Computed values

formula; space group; method; result
W2CoB2; Immm; r2SCAN+rVV10; "volume of the conventional unit cell 101.0 Å³; number of atoms in the cell 10"
hexagonal Na₃Sb; -; r²SCAN; volume of the conventional unit cell (8 atoms) 232.3 Å³
La2YCuS5; Pnma; r²SCAN; "volume of the conventional unit cell 802.8 Å³; number of formula units Z 4"
Fe₈AlGe₂Si₈; P4/mmm, no. 123; r²SCAN; "volume of the conventional unit cell 223.2 Å³; number of formula units Z 1"
Sc₂SnSiSe₆; P1̄, no. 2; r2SCAN+rVV10; "volume of the conventional unit cell 542.2 Å³; number of atoms in the cell 20"
10H-ZnS; -; Stillinger-Weber (force field); "volume of the conventional unit cell (20 atoms) 394.9 Å³; volume per atom 19.75 Å³"
InGaTe; P3m1, no. 156; MACE-MPA-0 (machine-learned potential); "volume of the conventional unit cell 84.46 Å³; number of formula units Z 1"
Ca6MgTl2; Immm; r²SCAN; volume of the conventional unit cell (36 atoms) 1272 Å³
ZrPdCuAl; P6̄m2, no. 187; r²SCAN; volume of the conventional unit cell (8 atoms) 130.0 Å³
AcInNb₂O₇; Amm2, no. 38; r²SCAN; "volume of the conventional unit cell 343.2 Å³; number of atoms in the cell 22"
Ba₂GeSe₄; Ama2, no. 40; GGA-PBEsol; "volume of the conventional unit cell 877.6 Å³; number of formula units Z 4"
Ga₃Al₂As₅; I4̄m2, no. 119; r²SCAN; "volume of the conventional unit cell 456.0 Å³; number of formula units Z 2; volume per atom 22.80 Å³"
VRuSi; F4̄3m, no. 216; r²SCAN; volume of the conventional unit cell (12 atoms) 184.1 Å³
Ga₂AlB₂P₅; R3m, no. 160; GGA-PBEsol; "volume of the conventional unit cell (hexagonal axes) 497.9 Å³; number of atoms in the cell 30; volume per atom 16.60 Å³"
MgCoPdO₃; Imm2, no. 44; r2SCAN+U; "volume of the conventional unit cell (12 atoms) 123.0 Å³; volume per atom 10.25 Å³"
Li₂SiO₃; Aem2, no. 39; GGA-PBEsol; "volume of the conventional unit cell (Z = 4) 242.4 Å³; volume per atom 10.10 Å³"
CrSi2-type TaGe₂; -; HSE; "volume of the conventional unit cell (Z = 3) 143.6 Å³; volume per atom 15.96 Å³"
Sr₂ZnF₂; I4/mmm, no. 139; r²SCAN; volume of the conventional unit cell (10 atoms) 228.1 Å³
cubic double perovskite Pb₂ScSbO₆; -; HSE; volume of the conventional unit cell (Z = 4) 529.6 Å³
W₂GeP; P4mm, no. 99; r²SCAN; volume of the conventional unit cell (4 atoms) 58.11 Å³
Fe₂Ni₂O; Cmmm, no. 65; GGA-PBEsol; "volume of the conventional unit cell 105.8 Å³; number of atoms in the cell 10"
As2Se3; C2/m; r2SCAN+rVV10; "volume of the conventional unit cell 483.6 Å³; number of atoms in the cell 20"
CdCN₂; C2/m, no. 12; PET-OMAD-S (machine-learned potential); "volume of the conventional unit cell 104.4 Å³; number of atoms in the cell 8"
W₃Ag; P2/m, no. 10; GGA-PBE; "volume of the conventional unit cell (Z = 2) 131.6 Å³; volume per atom 16.45 Å³"